Task: estimate the r²SCAN+U result for Ba2CrF6 (No. 2).
Answer: cell volume V 139.5 Å³ and number of formula units Z 1

Task: estimate the PET-OMat-S (machine-learned potential) result for L10 PdZn (No. 123).
Answer: unit cell volume (Z = 1) 28.91 Å³ and volume per atom 14.46 Å³

Q: What does DFT-PBEsol give for Mg31Ru32BiP32 (Cm)?
A: The volume of the unit cell (Z = 2) is 2796 Å³.

Q: What does DFT (LDA) give for Bi2Ga2GeTe7 (No. 164)?
A: The unit cell volume (12 atoms) is 343.7 Å³ and the volume per atom is 28.64 Å³.

Q: What does PET-MAD-S 1.6 (machine-learned potential) give for SnSi7 (Pm)?
A: The unit cell volume (8 atoms) is 174.4 Å³.

Task: estimate the PET-OMAD-S+D3(BJ) (machine-learned potential) result for CaHMgN (No. 109).
Answer: volume of the unit cell 201.1 Å³ and number of formula units Z 4

Task: estimate the GFN1-xTB (tight binding) result for Ge9PbSi2 (No. 156).
Answer: cell volume V (12 atoms) 301.1 Å³

Task: estimate the DFT-r2SCAN result for K2LiO4V (No. 12).
Answer: cell volume V (Z = 4) 480.3 Å³

Q: What does DFT-r2SCAN give for LaNiO3 (No. 74)?
A: The unit cell volume is 222.2 Å³ and the number of formula units Z is 4.

Task: estimate the DFT-PBEsol result for NiTi2Zr (No. 123).
Answer: unit cell volume 64.21 Å³, number of atoms in the cell 4 and volume per atom 16.05 Å³

Q: What does DFT-r2SCAN give for WPt (Amm2)?
A: The conventional cell volume (Z = 6) is 184.2 Å³ and the volume per atom is 15.35 Å³.

Q: What does DFT-PBEsol give for SiTa2 (No. 140)?
A: The cell volume V is 189.7 Å³ and the number of atoms in the cell is 12.

Q: What does DFT-r2SCAN give for GaYbZn (No. 194)?
A: The volume of the unit cell (6 atoms) is 119.6 Å³ and the volume per atom is 19.94 Å³.

Task: estimate the r²SCAN+rVV10 result for AlCl4Cs (No. 85).
Answer: cell volume V 348.5 Å³, number of formula units Z 2 and volume per atom 29.04 Å³

Q: What does GFN1-xTB (tight binding) give for C4Ge3Si (No. 187) (remark: doubtful: it relaxed to a cell whose proportions differ from the given one's by over 8%)?
A: The cell volume (8 atoms) is 147.5 Å³.

Q: What does DFT-r2SCAN give for CsGa9K2 (No. 119)?
A: The unit cell volume (Z = 2) is 589.0 Å³.